r2SCAN+rVV10 gives the NiSi2(111)–1L-SnS2 interface a rigid work of separation of 0.545 J/m², an interlayer spacing at the contact of 2.489 Å and a WF of the contact of 4.734 eV.
rVV10 predicts that aluminum monosulfide (AlS) (space group P63/mmc) (at p = 6 GPa) has a mean atomic volume of 19.7 Å3/atom.
DFT (r2SCAN) gives Sr3RuO6 (strontium ruthenium oxide) (space group P21/c) a modulus of rigidity of 42 GPa.
DFT (r2SCAN) predicts that intermetallic Fe2RhPt (space group I4/mmm) has a Fe–Pt nearest-neighbor distance of 2.63 Å and a Fe–Rh nearest-neighbor distance of 2.63 Å.
r2SCAN+D3(BJ) predicts that BiSbS2Te (space group P2/m) (remark: doubtful) has a mh* (harmonic average over directions) of 0.602 m_e.
DD-RSH-CAM predicts that the point defect Ta(Al) in YAG (YAG) (at (0, 0, 0), Wyckoff 16a) (remark: further charges may be stable) has a zero-phonon line energy E_ZPL for capture of a hole by the defect with charge +1 of 5.58 eV, a structural relaxation energy after a defect of charge +1 captures a hole of 1.26 eV, a mean energy of the phonons coupled to hole capture by a centre of charge +1 of 87 meV, a lower bound on the electron–phonon coupling strength (Huang–Rhys S) for hole capture at defect charge +1 of 14.5, a classical barrier for nonradiative hole capture in charge state +1 of 3.71 eV and a PL peak position for radiative hole capture by the +1 charge state of 4.32 eV.
r2SCAN+rVV10 predicts that Al(OH)2At·2H2O (space group C2/c) has a formation energy of -1.41 eV atom⁻¹.
DFT (r2SCAN) predicts that HoCu2Si2 (holmium copper silicide) (space group I4/mmm) has an elastic constant C11 of 227 GPa, an elastic constant C12 of 60.4 GPa, an elastic constant C13 of 88.7 GPa, an elastic constant C33 of 223 GPa, an elastic constant C44 of 96.3 GPa and an elastic constant C66 of 69.4 GPa.
DFT (r2SCAN) gives the intermetallic ScV2Al20(111) surface (space group Fd-3m) (top layer 3 Al, then 3 Al and 6 Al) a work function Φ of 4.47 eV.
r2SCAN, from the Fermi surface gives Sr3Au (space group Cmcm) a mean plasma frequency of 2.99 eV.
DFT (r2SCAN) predicts that A-site-ordered perovskite SrCu3Sn4O12 (for T = 600 K) has a median group speed of heat-conducting phonon modes of 3.3 km s⁻¹.
In experiments on LaPO4 (P21/c), the static permittivity is 11.1 (ceramic, microwave frequency). DFT (r2SCAN) gives monoclinic lanthanum phosphate a static k value of 12.0.
r2SCAN+rVV10 predicts that a-(SiO2)0.795(Y2O3)0.139(P2O5)0.066 (remark: a learned potential made the glass; this method failed its lab check; its conductivities tend to be low) has a thermal conductivity (Allen-Feldman, 600 K) of 0.857 W/(m K).
r2SCAN+U predicts that SrLaNiRuO6 (space group Pc) (at 600 K) has a lattice contribution to the thermal conductivity parallel to a of 2.2 W/(m K), a lattice thermal conductivity κl in the b direction of 2.0 W/(m K) and a κL,c of 2.2 W/(m K).
r2SCAN with HSE06 band edges predicts that the point defect Vac(O) in aluminum vanadate (AlVO4) (space group C2/m) (site multiplicity 4, Wyckoff letter i, coordinates 0.14, 0, 0.01) (remark: further charges may be stable) has a N_unpaired (q = +2) of 0.00 and a N_unpaired (q = +1) of 1.
hybrid DFT (HSE06) predicts that the point defect In(Zn) in ZnIn2Se2S2 (space group P1) has a (+/0) level relative to the valence band maximum of 2.15 eV and a donor ionization energy (+/0) of 0.03 eV.